| crystal | functional | remark | p-type Schottky barrier height [eV] |
|---|---|---|---|
| largely disordered IrZr/a-Al2O3 interface, with 4.5 interfacial O atoms per nm² | r2SCAN with HSE06 band edges | a learned potential made the glass; doubtful | 4.24 |
| crystalline HfVN2 on amorphous ZrO2 | r2SCAN with HSE06 band edges | a learned potential made the glass; doubtful | 4.353 |